First-principles data

When Cs2AgPbCl6 in Fm-3m is calculated with SevenNet-0 (machine-learned potential), the cell volume V is 1304 Å³ and the number of atoms in the cell is 40.
We ran HSE06 hybrid DFT on Ge5Si in #189 and found that its cell volume V (Z = 2) is 268.7 Å³.